Simulation summary

compound; symmetry; system; theory; remark; result
Zn₃Al₂O₆; R3m; -; DFT-r2SCAN; -; "G 58 GPa; Young modulus 157 GPa"
Zn₂Ge₂AsP₃; C2; -; DFT-r2SCAN; signs depend on the cell's orientation; "piezoelectric modulus d14 1.2 pC/N; piezoelectric modulus d16 -1.2 pC/N; piezoelectric modulus d21 -0.5 pC/N; piezoelectric modulus d22 0.1 pC/N; piezoelectric modulus d23 0.0 pC/N; piezoelectric modulus d25 0.8 pC/N"
15R-ZnS; R3m; Cl on S's site, site 3a at 0 0 0.58, in the growth that favours it most; r2SCAN with HSE06 band edges; -; formation energy for EF in the middle of the band gap 0.32 eV
IrN2; P21/c; -; DFT-r2SCAN; -; "N rms vibrational amplitude per axis at 0 K 4.4 pm; N rms vibrational amplitude per axis at 300 K 5.1 pm; Ir rms vibrational amplitude per axis at 0 K 2.1 pm; Ir rms vibrational amplitude per axis at 300 K 3.6 pm"